First-principles data

| Compound | Space group | Theory | L* | CIELAB a* (+ red, − green) | b* (CIELAB color) | Chroma (C*_ab) |
|---|---|---|---|---|---|---|
| Sr2NiSb2 | C2/m | r2SCAN+rVV10 | 70 | -1 | 12 | 12 |
| HfZrFeRh | F-43m | r²SCAN | 77 | -3 | 2 | 4 |
| YNi2Si2 | I4/mmm | r²SCAN | 69 | 8 | 3 | 8 |
| Ba2RhIrN2 | Pmmm | r²SCAN | 69 | 4 | 5 | 7 |
| La2Pt3AlSn4 | P-4m2 | r²SCAN | 76 | 0.00 | 0.00 | 0.00 |
| RhIr5Ga6 | Cmmm | r²SCAN | 74 | 1 | 0.00 | 1 |
| La2NiGe3 | P6/mmm | r²SCAN | 76 | -2 | 8 | 9 |
| HfMnCu4 | F-43m | r²SCAN | 80 | 0.00 | 7 | 7 |
| Y3ThRu4 | R-3m | r²SCAN | 73 | 4 | 4 | 6 |
| La12ZnSi5 | Immm | r²SCAN | 80 | -2 | 5 | 5 |
| LaScPd6 | P4/mmm | r²SCAN | 78 | -2 | -3 | 4 |
| SnGeAsP | P3m1 | r2SCAN+rVV10 | 78 | -2 | -3 | 3 |
| TiMo7 | P4/mmm | r²SCAN | 82 | 0.00 | 3 | 3 |
| Zr2AuSb3 | P-4m2 | r²SCAN | 72 | 5 | -2 | 5 |
| Zr6ZnIn | Pm-3 | r²SCAN | 83 | 3 | -1 | 3 |
| Mg3Zn2In | P4/mmm | r²SCAN | 90 | 1 | -4 | 4 |